DFT results

CsC2N2I3 (space group Pmmn); r2SCAN+rVV10; bulk-to-shear modulus ratio 2.35; speed of sound (longitudinal) 2.10 km/s; transverse acoustic velocity 1.10 km/s; mean sound speed 1.23 km/s; Debye temperature TD 117 K; minimum phonon thermal conductivity 0.25 W/m-K